DFT results

formula & symmetry & functional & remark & formation enthalpy [eV per atom] \\
\hline
cubic TiV$_3$N$_4$ (titanium vanadium nitride) & Pm$\bar{3}$m & r2SCAN meta-GGA & - & -1.38 \\
triclinic Co$_3$Rh$_3$Ir$_3$V$_2$Ta & P$\bar{1}$ & r2SCAN meta-GGA & - & -0.36 \\
tetragonal Co-Ni-Pd compound Co$_8$Ni$_{23}$Pd & P4/mmm & r2SCAN meta-GGA & - & 0.02 \\
orthorhombic Cu$_3$YPb$_2$Sr$_2$O$_8$ & Pmna & r2SCAN meta-GGA & - & -1.93 \\
tetragonal Ti-Ta-Ru compound Ti$_3$TaRu$_2$ & P4/mmm & GGA-PBEsol & - & -0.50 \\
C18H14N4O6Zn & P-1 & r2SCAN+rVV10 & - & -0.23 \\
tetragonal Y-In-Cu compound YInCu & I4mm & DFT-LDA & - & -0.28 \\
rhombohedral K$_4$CuCl$_5$ (potassium copper chloride) & R3m & r2SCAN meta-GGA & - & -1.69 \\
hexagonal Y-Ir-Al compound YIrAl & P$\bar{6}$2m & GGA-PBEsol & - & -0.90 \\
RbUI4 & C2/m & r2SCAN+rVV10 & - & -1.35 \\
InGaAl2P4 & Cm, no. 8 & HSE06 hybrid DFT & - & -0.57 \\
tetragonal In$_4$Ga$_3$AlP$_8$ (indium gallium aluminum phosphide) & P$\bar{4}$m2 & PET-OMat-S (machine-learned potential) & - & -0.33 \\
hexagonal Fe$_3$PbSb$_2$ (iron lead antimonide) & P$\bar{6}$m2 & HSE06 hybrid DFT & - & 0.10 \\
trigonal Na$_2$CmF$_6$ & P$\bar{3}$ & r2SCAN meta-GGA & - & -3.30 \\
triclinic Na$_2$CeNpBr$_8$ (sodium cerium neptunium bromide) & P$\bar{1}$ & r2SCAN+U & - & -1.98 \\
tetragonal CrCa$_2$O$_3$Br & P4/nmm & r2SCAN meta-GGA & not the ground state; doubtful: it includes the strain energy of another functional's geometry & -2.76 \\
triclinic Pt$_3$Co$_{15}$Mo$_3$NbTa$_2$ & P1 & r2SCAN meta-GGA & doubtful & -0.09 \\
Fe3NiSb12 & R-3 & r2SCAN meta-GGA & - & -0.01 \\
monoclinic Ba$_2$SnTe$_3$ (barium tin telluride) & C2/c & r2SCAN+rVV10 & - & -1.45 \\
CsNaMg2As2 & P4mm & r2SCAN meta-GGA & - & -0.78 \\
monoclinic Cs$_2$KInI$_4$ (cesium potassium indium iodide) & P2/m & r2SCAN+rVV10 & - & -1.61 \\
orthorhombic Zr-Ag-In-Sn compound ZrAgInSn & Pmmm & WC & doubtful: it includes the strain energy of another functional's geometry & -0.31 \\
orthorhombic CuCsClBr & Cmcm & GGA-PBEsol & - & -1.20 \\
BaAgAu2Zn & I-4m2 & HSE06 hybrid DFT & - & -0.41 \\
orthorhombic Mn-Al compound Mn$_3$Al$_5$ & Cmmm & MS-PBEl & doubtful: it includes the strain energy of another functional's geometry & -0.25 \\
orthorhombic La-V-Fe compound LaVFe$_{11}$ & Imm2 & r2SCAN meta-GGA & - & 0.03 \\
trigonal Sr-Ca-Pt-Zn compound SrCaPt$_2$Zn$_2$ & P$\bar{3}$m1 & r2SCAN meta-GGA & - & -0.79 \\
Ga3AsSb2 & P63mc & DFT-LDA & doubtful: it includes the strain energy of another functional's geometry & -0.14 \\
rhombohedral RbNa$_2$LaBr$_6$ (rubidium sodium lanthanum bromide) & R3 & r2SCAN+rVV10 & - & -2.00 \\
Y2Ni15Zn2 & R-3m & r2SCAN meta-GGA & - & -0.21 \\
tetragonal Ni-Sn compound NiSn$_2$ & I4/mcm & optB88-vdW & doubtful: it includes the strain energy of another functional's geometry & -0.09 \\
tetragonal K$_2$PCl$_5$ & I4mm & r2SCAN+D3(BJ) & - & -1.52 \\